Computed values

GGA-PBE run on In4Ba5Te4S7 (Imm2) finished: unit cell volume (40 atoms) = 1311 Å³, volume per atom = 32.77 Å³
HSE06+D3 run on N8H32SnTe3Br24 (Pm-3m) finished: volume of the conventional unit cell (Z = 1) = 1173 Å³
r2SCAN meta-GGA run on ZnY2Se4 (Fd-3m) finished: cell volume (Z = 8) = 1506 Å³
HSE06+D3 run on CsBiF4 (P21) finished: unit cell volume (12 atoms) = 241.1 Å³
r2SCAN meta-GGA run on TiSbS2 (R-3m) finished: cell volume (hexagonal axes) = 251.5 Å³, number of formula units Z = 3, volume per atom = 20.96 Å³
GGA-PBEsol run on AuNi3In2 (P-6m2) finished: unit-cell volume = 90.39 Å³, number of formula units Z = 1
GGA-PBEsol run on cadmium aluminate (Imma) finished: unit cell volume (28 atoms) = 297.3 Å³
PET-OMAD-S (machine-learned potential) run on AlTi2N MAX phase finished: volume of the unit cell = 102.8 Å³, number of atoms in the cell = 8
PET-MAD-S 1.6 (machine-learned potential) run on CuPdAg4 (C2/m) finished: conventional cell volume (12 atoms) = 192.7 Å³, volume per atom = 16.05 Å³
r2SCAN meta-GGA run on Ir3RhK4Se8 (R-3m) finished: unit cell volume (hexagonal axes, Z = 3) = 1098 Å³, volume per atom = 22.88 Å³
r²SCAN+rVV10 run on KNa4BaSb3 (P4/mmm) finished: cell volume V (9 atoms) = 275.6 Å³, volume per atom = 30.62 Å³
HSE12 run on Li2RbSb (Fm-3m) finished: unit cell volume = 401.6 Å³, number of formula units Z = 4
vdW-DF run on InAl3O6 (R3) finished: unit cell volume (hexagonal axes) = 301.1 Å³, number of formula units Z = 3
GGA-PBEsol run on ilmenite-type manganese metastannate finished: volume of the unit cell (hexagonal axes) = 358.3 Å³, number of formula units Z = 6
MACE-MPA-0 (machine-learned potential) run on Bi2Sb4O8Te (P-1) finished: cell volume V = 340.1 Å³, number of formula units Z = 1
rVV10 run on beryllium sulphide (P4/nmm) finished: volume of the unit cell = 64.30 Å³, number of atoms in the cell = 4